compound; space group; system; method; result
Mo₆TaTi₂; C2/m, monoclinic; -; EAM (force field); lowest optical phonon at the zone centre (negative if imaginary) 82.73 cm⁻¹
Cr₂Mo₆Sc₃Zr; R3m, rhombohedral; -; DFT (PBEsol); lowest optical phonon at the zone centre (negative if imaginary) 92.81 cm⁻¹
CdTe₂Zn; R3m, rhombohedral; -; DFT (r2SCAN); lowest optical phonon at the zone centre (negative if imaginary) 25.30 cm⁻¹
InGa4Al3N8; R3m; -; DFT (PBEsol); lowest optical phonon at the zone centre (negative if imaginary) 53.65 cm⁻¹
Cl₄Cs₂Yb; I4/mmm, tetragonal; -; SevenNet-0+D3(BJ) (machine-learned potential); lowest optical phonon at the zone centre (negative if imaginary) 28.22 cm⁻¹
Si₂TiV; Immm, orthorhombic; -; MACE-MPA-0 (machine-learned potential); lowest optical phonon at the zone centre (negative if imaginary) 107.3 cm⁻¹
O₅Sc₂Sn; Cmc2₁, orthorhombic; -; HSE12; lowest optical phonon at the zone centre (negative if imaginary) -135.7 cm⁻¹
AgF2H; P63/mmc; -; PET-MAD-S 1.6 (machine-learned potential); lowest optical phonon at the zone centre (negative if imaginary) 16.00 cm⁻¹
La2RhCuC; P4/mmm; -; PET-MAD-S 1.6 (machine-learned potential); lowest optical phonon at the zone centre (negative if imaginary) 22.35 cm⁻¹
AcClS; F4̄3m, cubic; -1% biaxial strain parallel to (111); PET-OMat-S (machine-learned potential); lowest optical phonon at the zone centre (negative if imaginary) 142.6 cm⁻¹
NbSiTi; I4/mmm, tetragonal; -; DFT (r2SCAN); lowest optical phonon at the zone centre (negative if imaginary) 133.7 cm⁻¹
BaBrPSr; R3m, rhombohedral; -; PET-OMAD-S (machine-learned potential); "lowest optical phonon at the zone centre (negative if imaginary) 58.94 cm⁻¹; mean lattice thermal conductivity at 300 K 1.172 W/(m K); lattice thermal conductivity across the c axis at 300 K 1.400 W/(m K); lattice thermal conductivity along the c axis at 300 K 0.715 W/(m K); mean lattice thermal conductivity at 300 K with a single isotope of each element 1.175 W/(m K)"